First-principles data

Ba2SO in Pmma by r2SCAN → conventional cell volume (8 atoms) 209.1 Å³
RbMgIn2Cl5 in Immm by r²SCAN+rVV10 → conventional cell volume (18 atoms) 524.0 Å³